Calculated properties

CuMgFeF6 (copper magnesium iron fluoride) (space group P4_2nm, #102)
functional: r2SCAN+U
in-plane (ab) hole effective mass: 10 m₀
c-axis hole mass mh,c: 20 m₀

Ac2NSeBr (space group C2/m, #12)
functional: r2SCAN+rVV10
hole effective mass along the b axis: 0.80 m₀
hole mass along the a-axis: 7.3 m₀

V3O5F (space group Pc)
functional: r2SCAN+U
effective mass of holes at 16° to the bc-plane normal: 11 m₀
hole effective mass along the b axis: 16 m₀
hole mass 16° off the c-axis: 17 m₀

Rb2NaBr3 (rubidium sodium bromide) (space group C2/c, #15)
functional: r2SCAN+rVV10
c-axis hole mass mh,c: 2.0 m₀
mh* normal to the bc plane: 6.1 m₀
hole effective mass along the b axis: 6.2 m₀

RbLuO2 (rubidium lutetium oxide) (space group R-3m, #166)
functional: r2SCAN
in-plane (ab) hole effective mass: 1.3 m₀
c-axis hole mass mh,c: 11 m₀

Cs3ZrOF5 (space group I4mm)
functional: r2SCAN
c-axis hole mass mh,c: 0.66 m₀

KTlSr2Cl6 (potassium thallium strontium chloride) (space group R3, #146)
functional: r2SCAN+rVV10
in-plane (ab) hole effective mass: 6.7 m₀
c-axis hole mass mh,c: 4.0 m₀

CsRb4CuP2 (cesium rubidium copper phosphide) (space group P6_3/mmc, #194)
functional: r2SCAN+rVV10
in-plane (ab) hole effective mass: 3.4 m₀
c-axis hole mass mh,c: 2.4 m₀

BaCoPaO5 (barium cobalt protactinium oxide) (space group C2/c, #15)
functional: r2SCAN+U
effective mass of holes in a direction inclined at 7° to [101]: 2.5 m₀
m*h (∥ [10−1]): 11 m₀
hole effective mass along the b axis: 15 m₀

TlMo3O8 (thallium molybdenum oxide) (space group C2/m, #12)
functional: r2SCAN+U
hole mass along the a-axis: 1.6 m₀
hole effective mass along the b axis: 4.2 m₀

C11H19NO5 (space group P2_1, #4)
functional: r2SCAN+rVV10
effective mass of holes at 2° to the a-axis: 43 m₀

LaOSe (space group I4/mmm, #139)
functional: r2SCAN
in-plane (ab) hole effective mass: 0.83 m₀
c-axis hole mass mh,c: 1.1 m₀

LaVON2 (space group P1, #1)
functional: r2SCAN
effective mass of holes at 22° to the ac-plane normal: 0.80 m₀
effective mass of holes in a direction inclined at 26° to [10−1]: 1.2 m₀
effective mass of holes in a direction inclined at 4° to [111]: 5.7 m₀

CsU2O4F5 (space group Cmcm, #63)
functional: r2SCAN
hole mass along the a-axis: 6.0 m₀
c-axis hole mass mh,c: 6.4 m₀
hole effective mass along the b axis: 7.2 m₀

RbNaSeO3 (space group P-3m1, #164)
functional: r2SCAN
in-plane (ab) hole effective mass: 40 m₀
c-axis hole mass mh,c: 1.7 m₀

Sr3Cu2O4Br2 (space group I4/mmm, #139)
functional: r2SCAN+rVV10
in-plane (ab) hole effective mass: 0.35 m₀

Cu2ZrTeSe2 (space group C2/m, #12)
functional: r2SCAN
hole effective mass along the b axis: 0.12 m₀
hole mass 6° off the c-axis: 0.58 m₀
effective mass of holes at 6° to the bc-plane normal: 2.7 m₀

C11H10O5 (space group P2_1, #4)
functional: r2SCAN+rVV10
hole effective mass along the b axis: 2.3 m₀
hole mass along the a-axis: 9.7 m₀

C20H28MgNa2O26 (space group C2/m, #12)
functional: r2SCAN+rVV10
hole mass along the a-axis: 1.6 m₀

NaPbP3O9 (space group P-1)
functional: r2SCAN
effective mass of holes at 21° to the ac-plane normal: 2.2 m₀
effective mass of holes at 10° to the bc-plane normal: 5.7 m₀
hole mass 18° off the c-axis: 11 m₀

Pa2IBr8 (space group C2/m, #12)
functional: r2SCAN+rVV10
hole mass 2° off the c-axis: 10 m₀

HfOS (space group P4/nmm)
functional: r2SCAN
in-plane (ab) hole effective mass: 0.54 m₀
c-axis hole mass mh,c: 1.2 m₀

trivanadium pentoxide (V3O5) (space group P2/c, #13)
functional: r2SCAN+U
hole effective mass along the b axis: 2.3 m₀
effective mass of holes at 18° to the a-axis: 3.7 m₀
hole effective mass mh* at 18° from the (001) normal: 4.6 m₀

BaCu4P10 (barium copper phosphide) (space group R3m, #160)
functional: r2SCAN
in-plane (ab) hole effective mass: 0.40 m₀
c-axis hole mass mh,c: 0.74 m₀